Calculated properties

Compound & Symmetry & Functional & Result \\
\hline
rock-salt TaC & Fm-3m & rMS-RPBEl & volume of the unit cell 88.79 Å³; number of atoms in the cell 8; volume per atom 11.10 Å³ \\
ZrGe3O8 & P2/m & rigid-ion Morse (force field) & conventional cell volume 122.6 Å³; number of formula units Z 1; volume per atom 10.22 Å³ \\
Na4WFe2As4 & I-42m & r2SCAN+rVV10 & volume of the conventional unit cell 451.9 Å³; number of atoms in the cell 22; volume per atom 20.54 Å³ \\
Y3InO & Pm-3m, cubic & MACE-MPA-0 (machine-learned potential) & volume of the unit cell 112.2 Å³; number of formula units Z 1 \\
Na3Rh4Ge4 & I-43m, cubic & r²SCAN & cell volume 421.7 Å³; number of atoms in the cell 22; volume per atom 19.17 Å³ \\
Th2N2S & P-3m1, trigonal & r2SCAN+rVV10 & unit cell volume (5 atoms) 96.25 Å³; volume per atom 19.25 Å³ \\
K2Na3AuO4 & C2/m & r2SCAN+rVV10 & unit cell volume 325.2 Å³; number of atoms in the cell 20; volume per atom 16.26 Å³ \\
TbDyO2Cl2 & Pmma, orthorhombic & PBE & unit cell volume 207.2 Å³; number of formula units Z 2 \\